Calculated properties

Calculations on rhombohedral YScIn₂N₄ [R3m] ((0001)-plane biaxial strain: +2%) with MACE-MPA-0 (machine-learned potential) yield an average volume per atom of 13.5 A^3/atom.